{"compound": "cubic scandia", "space_group": "Ia-3, No. 206", "system": "H interstitial next to a missing Sc atom", "method": "DFT-r2SCAN", "remark": "the host may rearrange around v_Sc–H_i(+1)", "binding energy Eb (isolated defects minus complex) for v_Sc× + Hᵢ• ⇌ (v_Sc–Hᵢ)• [eV]": 1.12}